First-principles data

We ran PET-OMat-S (machine-learned potential) on In2AlAs2P in Cm, monoclinic and found that its bulk elastic modulus is 57 GPa.
We ran r2SCAN+rVV10 on La2CoCuC in P4/mmm, tetragonal and found that its mean atomic volume is 20.1 Å³ per atom.
We ran r2SCAN+rVV10 on bismuth dioxide (100) covered by tungsten trioxide (001) and found that its work per unit area to separate the interface into two free surfaces is 0.248 J/m², its shortest interatomic distance across the interface is 2.80 Å and its potential step due to the interface dipole is 0.715 eV.
We ran r2SCAN+rVV10 on the (100) facet of Ag2HgGeTe2S2 in C2, monoclinic and found that its surface ionization potential is 5.05 eV.
When PdGeS3 in C2/m, monoclinic is calculated with r2SCAN+SOC (remark: The undoped crystal's own electrons and holes change the coefficient by 10 μV/K or more up to 10¹⁸ per cm³ at 900 K, and the second set's often at heavier doping and lower temperature too. Those values hang on the gap, and on giving electrons and holes the same relaxation time. r2SCAN usually makes a gap too narrow), the intrinsic σ/τ at 900 K is 0.0027 ×10¹⁸ per Ω m s.
When LaIr2CdBi2 in P-4m2, tetragonal is calculated with r2SCAN+rVV10, with independent particles, the extinction coefficient κ of the film at a wavelength of 248 nm is 2.38 and the n_film(248 nm) is 2.38.
When SrRh3Si2 in P6/mmm, hexagonal is calculated with r2SCAN, the bulk elastic modulus is 158 GPa.
When C10H12Br2O4 in P21/c, monoclinic is calculated with r2SCAN+rVV10 shifted to the HSE06 gap, the optical absorption edge at 1 μm⁻¹ (direct transitions only) is 3.54 eV, the calculated onset–gap separation (E_onset − E_gap) is 0.00 eV, the optical absorption edge at 10 μm⁻¹ (direct transitions only) is 3.54 eV, the 589 nm absorption coefficient due to k-conserving transitions is 0.00 per μm and the ideal PCE at 0.5 μm absorber thickness (direct transitions only) is 1.1 %.
We ran r2SCAN on Ta2Co3Ge in P63/mmc, hexagonal and found that its worst-axis ρ0λ is 20.4 ×10⁻¹⁶ Ω m².
When Al2Ge2O7 in C2/c, monoclinic is calculated with r2SCAN, the high-frequency dielectric constant ε∞ (r2SCAN) is 2.96.
When NaPd3B2 in P6/mmm, hexagonal is calculated with r2SCAN, the magnetization M is 0.00 μ_B/atom.
We ran LDA on V5Ga in Cmmm and found that its DOS within ~0.2 eV of EF is 0.953 states/eV per atom.
When NaCl-type GaN (-3% biaxial strain in the (111) plane) is calculated with HSE06, the min. optical phonon freq. at Γ (imag. as negative) is 320.9 cm⁻¹.
We ran r2SCAN on Bi2Ta6O19 in P63/mcm, hexagonal and found that its Bi 6s PDOS per atom integrated over occupied states is 1.5, its DOS-weighted average of E − EF over occupied Bi 6s states is -8.74 eV, its Bi 6p PDOS per atom integrated over occupied states is 1.1, its DOS-weighted average of E − EF over occupied Bi 6p states is -4.81 eV, its Ta 5d PDOS per atom integrated over occupied states is 2.3 and its DOS-weighted average of E − EF over occupied Ta 5d states is -4.74 eV.
When BaNiGa in P21/c is calculated with r2SCAN, the CIE 1976 lightness is 74, the a* coordinate in CIELAB color space is 2, the CIELAB b* (+ yellow, − blue) is 0.00 and the chroma C* is 2.
We ran HSE06 on Sr2MnO3S in P4/nmm, tetragonal and found that its calculated energy gap is 0.00 eV.
When Ag4TeO5 in I4/m, tetragonal is calculated with r2SCANh, the magnetization M is 0.00 μ_B/atom.
When Y2ZrScP2 in Immm (-0.8% biaxial strain in the (001) plane) is calculated with PBEsol, the mean atomic volume is 19.8 Å³ per atom.
We ran HISS on the (100) facet of YbFe2Ge2 in I4/mmm, tetragonal (5.8 Å film) (remark: doubtful: the result may owe much to the strain of another method's geometry) and found that its magnetization M is 0.97 μ_B/atom.
We ran r2SCAN+U on AgNiCo2F8 in Cmmm and found that its calculated energy gap is 0.14 eV.
We ran r2SCAN on MgRu2Al10 in Cmcm, orthorhombic and found that its ħω_p is 2.30 eV, its root-mean-square Fermi velocity is 3.61 ×10⁵ m/s, its product of resistivity and mean free path is 36.8 ×10⁻¹⁶ Ω m², its smallest principal plasma frequency is 2.03 eV, its max. plasma freq. is 2.43 eV and its ρλ along the most favorable axis is 32.6 ×10⁻¹⁶ Ω m².
We ran r2SCAN on Ba2SrAl2Si2 in Immm, orthorhombic and found that its elastic constant C44 is 20.0 GPa, its elastic constant C55 is 15.8 GPa and its elastic constant C66 is 33.5 GPa.
When Rb3CaCe2S6 in C2/m is calculated with r2SCAN+rVV10, the magnetization M is 0.00 μ_B/atom.
When RuSbO4 in I41md, tetragonal is calculated with r2SCAN, the average ruthenium spin moment with its induced spin polarisation included is 1 Bohr magnetons.